{"formula": "Sn3Lu5O", "sg": "P6_3/mcm", "xc": "DFT-r2SCAN", "Fermi-level density of states [per eV per atom]": 0.31}
{"formula": "Bi2WSc6", "sg": "P-62m", "xc": "DFT-r2SCAN", "Fermi-level density of states [per eV per atom]": 0.34}
{"formula": "Nb2TiBa3O9", "sg": "P-3m1", "xc": "r2SCAN+U", "Fermi-level density of states [per eV per atom]": 0.22}
{"formula": "Fe8V4Tb", "sg": "I4/mmm", "xc": "DFT-r2SCAN", "Fermi-level density of states [per eV per atom]": 0.54}
{"formula": "Ni4Ti3As4", "sg": "Pm", "xc": "DFT-r2SCAN", "Fermi-level density of states [per eV per atom]": 0.21}
{"formula": "Au2Sr6P", "sg": "Pnnm", "xc": "DFT-r2SCAN", "Fermi-level density of states [per eV per atom]": 0.60}
{"formula": "AuRhSb4", "sg": "P2_1/c", "xc": "DFT-r2SCAN", "Fermi-level density of states [per eV per atom]": 0.20}
{"formula": "Cu2HgSnTeSe3", "sg": "Cm", "xc": "r2SCAN+rVV10", "Fermi-level density of states [per eV per atom]": 0.017}